* melt-quenched amorphous Al-Ti-O (cation ratio Al:Ti = 83:17): r2SCAN+rVV10 (remark: a learned potential made the glass) material density 3.376 g/cm^3, Young's modulus E 160.709 GPa, average cation coordination number 4.827, mean nearest-neighbour bond distance 1.839 Å, formation energy relative to the pure elements -3.237 eV per atom